vdW-DF3-opt1 run on PbWS2Se2 (P-3m1, No. 164) finished: volume of the unit cell (Z = 1) = 131.1 Å³, volume per atom = 21.86 Å³
r2SCAN run on TiV2WO10 (titanium vanadium tungsten oxide) (Pc, No. 7) finished: volume of the unit cell = 432.6 Å³, number of atoms in the cell = 28
vdW-DF3-opt1 run on SnReS4 (tin rhenium sulfide) (R3m, No. 160) finished: volume of the unit cell (hexagonal axes) = 355.3 Å³, number of atoms in the cell = 18
r2SCAN+rVV10 run on alpha-SnS (Pnma) finished: volume of the unit cell = 195.7 Å³, number of atoms in the cell = 8, volume per atom = 24.46 Å³